K1 Nb1 O2 (space group P-6m2, #187), V_O
functional: the study of a defect in DD-RSH-CAM (with r2SCAN's lattice and size correction)
defect's acceptor level by DD-RSH-CAM, above the valence-band top: 1.27 eV
defect's deepest level by DD-RSH-CAM, from the nearer band edge: 0.70 eV